Simulation summary

We ran r2SCAN on an orthorhombic calcium hafnium oxide(010) slab and found that its surface energy is 1.38 J/m². We ran r2SCAN on a Mo₃N₂(101̄1) slab (space group R3̄m) (d_slab = 4.9 Å) and found that its surface energy is 2.46 J/m². We ran r2SCAN on a CaPd₄Sb₂(310) slab (space group P4₂/mnm) and found that its surface energy is 0.98 J/m². When a ZrTi₃Mn₆Si₂(112̄2) slab (space group P3m1) is calculated with r2SCAN, the surface energy is 2.09 J/m². When the (21-1) surface of HfSnO4 (space group P21/c) is calculated with r2SCAN, the surface energy is 1.49 J/m². We ran r2SCAN+SOC on a BaSr₂Mg₂In₂(112̄0) slab (space group R3̄m) (d_slab = 10.4 Å) (remark: doubtful: it includes the strain energy of another functional's geometry) and found that its surface energy is 0.65 J/m². When the (100) surface of SiSe2 (space group P21/c) (ending in Se over Se and Si) is calculated with r2SCAN+rVV10, the surface energy is 0.12 J/m². We ran r2SCAN on the (10-17) surface of Sc2N (space group R-3m) and found that its surface energy is 1.48 J/m². When a CrNiP(112) slab (space group Pnma) is calculated with r2SCAN, the surface energy is 1.63 J/m². We ran r2SCAN+rVV10 on a TaOI₂Cl(001) slab (space group C2/m) and found that its surface energy is 0.14 J/m². We ran r2SCAN on a GdZnIn(101̄0) slab (space group P6₃/mmc) (ZnIn termination above 2 Gd) and found that its surface energy is 1.35 J/m². We ran r2SCAN on the (312) surface of EuDy2Ta2WN6 (space group Cmcm) and found that its surface energy is 1.61 J/m². We ran r2SCAN on the (010) surface of EuSn (space group Cmcm) (ending in Eu over Sn) and found that its surface energy is 0.47 J/m². We ran r2SCAN+rVV10 on the (11-20) surface of GaB3N3P (space group P3m1) (7.2 Å film) and found that its surface energy is 0.21 J/m². We ran r2SCAN+SOC on an YbRu₂Ge₂(100) slab (space group I4/mmm) (d_slab = 8.4 Å) (remark: doubtful: it includes the strain energy of another functional's geometry) and found that its surface energy is 1.93 J/m². We ran r2SCAN on the (001) surface of K2Ga3 (space group I4/mmm) and found that its surface energy is 0.34 J/m². We ran r2SCAN on a Ti₃Nb₂C₃N₂(011̄5) slab (space group R3m) and found that its surface energy is 2.38 J/m². We ran PET-OMAD-S+D3(BJ) (machine-learned potential) on the (100) surface of In3Al2AsSb4 (space group C2) (5.0 Å film) and found that its surface energy is 0.96 J/m². We ran r2SCAN on the (103) surface of Pd2Ag (space group I4/mmm) (ending in Pd2Ag over Pd2Ag) and found that its surface energy is 1.33 J/m². When a SrLaNiRuO₆(011) slab (space group Pc) is calculated with r2SCAN (remark: may be polar), the surface energy is 1.29 J/m². When the (100) surface of La4HfAs5 (space group I4) (9.4 Å film) is calculated with HSE06 (remark: doubtful: it includes the strain energy of another functional's geometry), the surface energy is 0.92 J/m². We ran r2SCAN on a LiMg₄GaF₁₂(116) slab (space group I4₁md) and found that its surface energy is 0.87 J/m². When a Zn₅Sn₂Si₃N₁₀(101) slab (space group I4̄) is calculated with r2SCAN+rVV10 (remark: may be polar), the surface energy is 2.59 J/m². Measurements on CaF2 (Fm-3m) find a surface energy of 0.45 J/m² (298 K). We ran r2SCAN+rVV10 on the (001) surface of CaF2 (space group Pnma) and found that its surface energy is 0.83 J/m².